Simulation summary

Er2DyCs3Te6 in C2/m; r²SCAN+rVV10; mean atomic volume 38 Å³/atom
SnAg2Te3 in Imm2; r²SCAN+rVV10; plasma energy ħω_p 0.86 eV; Fermi velocity v_F (rms) 3.20 ×10⁵ m/s; bulk resistivity × electron mean free path 232 ×10⁻¹⁶ Ω m²; min. plasma freq. 0.61 eV; Drude plasma energy (maximum over directions) 1.18 eV; figure of merit ρλ along the optimal transport axis 129 ×10⁻¹⁶ Ω m²
ZrBi in contact with GaN(000-1); r²SCAN; interface energy 0.78 J m⁻²
Mg3BN3 in P4/mmm, Mg vacancy, site 2h at 0.5 0.5 0.26; r²SCAN with HSE06 band edges (remark: further charges may be stable); number of singly occupied orbitals in the -1 charge state 1; number of singly occupied orbitals in the -2 charge state 0.00
AcLiRbCl5 in C2/c; r²SCAN+rVV10; EFG V_zz (Rb) 4.90 ×10²¹ V/m²; electric field gradient asymmetry η at the rubidium nucleus 0.14; magnitude of the Rb quadrupole coupling constant 15.8 MHz; Rb NQR frequency ν_NQR (highest line) 7.93 MHz; EFG V_zz (Li) 0.028 ×10²¹ V/m²; electric field gradient asymmetry η at the lithium nucleus 0.81
Ca4SiN4 in P21/c, carbon-on-nitrogen substitution (C(N)), Wyckoff site 4e at 0.4, 0.53, 0.6, growth conditions giving the lowest defect formation energy; r²SCAN with HSE06 band edges (remark: further charges may be stable); E_form at the VBM (q = +3) 0.33 eV; E_form at the VBM (q = +2) 0.45 eV; E_form at the VBM (q = +1) 1.21 eV; E_form at the VBM (q = 0) 1.78 eV; E_form at the VBM (q = -1) 3.48 eV
Fe4As5O13 in P-1; r²SCAN+U; K_0 50 GPa
IrYCa2O6 in P21/c; r²SCAN; magnitude of the Ir spin magnetic moment with spin-orbit coupling 0.74 Bohr magnetons; total spin moment M_spin with spin–orbit coupling (SOC) 1.73 μB per formula unit
NdAuGe in P63mc, holes; r²SCAN + SOC (remark: The undoped crystal's own electrons and holes change the coefficient by 10 μV/K or more up to 10²⁰ per cm³ at 300 K, up to 10²¹ at 600 K and up to 10²¹ at 900 K, and the second set's often at heavier doping and lower temperature too. Those values, of which some even have their sign reversed, hang on the overlap, and on giving electrons and holes the same relaxation time. r2SCAN can close a real gap); 900 K Seebeck coefficient when doped to 1e+18 carriers per cubic centimeter -14 μV K⁻¹; 900 K Seebeck coefficient when doped to 1e+19 carriers per cubic centimeter -13 μV K⁻¹; 900 K Seebeck coefficient when doped to 1e+20 carriers per cubic centimeter -12 μV K⁻¹; 900 K Seebeck coefficient when doped to 1e+21 carriers per cubic centimeter 8 μV K⁻¹
A15 IrTi3; r²SCAN; relative change in magnetic moment per unit volumetric strain, (dM/M)/(dV/V) 2.08; incompressibility K 176 GPa
AlTi2C in P63/mmc; r²SCAN; K_0 145 GPa [lab value: AlTi2C (MAX phase, P63/mmc): bulk modulus = 144 GPa]
Ba2LaSbO6 in C2/m, electrons; r²SCAN + SOC; 900 K Seebeck coefficient when doped to 1e+18 carriers per cubic centimeter -662 μV K⁻¹; 900 K Seebeck coefficient when doped to 1e+19 carriers per cubic centimeter -465 μV K⁻¹; 900 K Seebeck coefficient when doped to 1e+20 carriers per cubic centimeter -279 μV K⁻¹; 900 K Seebeck coefficient when doped to 1e+21 carriers per cubic centimeter -126 μV K⁻¹
LiCrGe2O6 in P21/c; r²SCAN+U; hole eff. mass (b direction) 4.2 m_e; hole eff. mass (4° from a) 12 m_e; effective hole mass along a direction tilted 4° from the normal to the a–b plane 16 m_e
ZrMoN in P4/nmm; r²SCAN+DMFT at 600 K with a fixed double counting; magnetic-ion share of the DMFT DOS at the gap edge where that share is smaller (0 if gapless or if a wide band sets the gap) 0.00 %
Bi2Se2S in Pnma, nitrogen-on-selenium substitution (N(Se)), 4c site at fractional coordinates (0.22, 0.25, 0.3), growth optimized for forming this defect; r²SCAN+rVV10 with HSE06 band edges; midgap formation energy 2.91 eV
CoPtGeSi in P4mm; HSE06; calculated energy gap 0.0 eV
In3Ru in P42/mnm, +1% (110) biaxial strain; r²SCAN; E(ε) − E(0) 2.357 meV atom⁻¹; mean in-plane normal stress in the tension-positive convention 1.710 GPa
Al2Ru3Ge4 in Cmcm; r²SCAN; mean atomic volume 15 Å³/atom
Sn2Ir2Sr in I4/mmm, 119Sn Mössbauer spectrum; r²SCAN; Sn Mössbauer shift δ (w.r.t. CaSnO3 or SnO2) 1.59 mm/s; nuclear quadrupole splitting of Sn 0.23 mm/s; EFG V_zz (Sn) -2.72 ×10²¹ V/m²; electric field gradient asymmetry η at the tin nucleus 0.00
delafossite CuTaN2 in R-3m, holes; HSE06 + SOC; 900 K Seebeck coefficient when doped to 1e+18 carriers per cubic centimeter 689 μV K⁻¹; 900 K Seebeck coefficient when doped to 1e+19 carriers per cubic centimeter 495 μV K⁻¹; 900 K Seebeck coefficient when doped to 1e+20 carriers per cubic centimeter 326 μV K⁻¹; 900 K Seebeck coefficient when doped to 1e+21 carriers per cubic centimeter 200 μV K⁻¹
BaAg2Al in R-3m; r²SCAN; unscreened Drude plasma frequency ħω_p 5.15 eV; minimum principal-axis bare plasma energy ħω_p,min 2.02 eV; energy of the lowest-lying plasmon 8.00 eV; Q_LSP (−ε′/ε″) at 633 nm 1.2; solar absorptivity of the opaque material 36 %; luminous transmittance of a 10 nm thick film 55 %
Y4C5(010) on top of WS2(0001); r²SCAN+rVV10; minimum interfacial distance 2.68 angstrom; interface dipole potential -1.30 eV
La7SbAs5 in Cmcm; r²SCAN+rVV10; mean atomic volume 31 Å³/atom
Rb3LaNp2O9 in P-3m1; r²SCAN; formation energy relative to the convex hull 22 meV atom⁻¹; cohesive energy per atom 5.63 eV atom⁻¹; calculated density 6.69 g/cm³; E_form (SOC) -2.968 eV atom⁻¹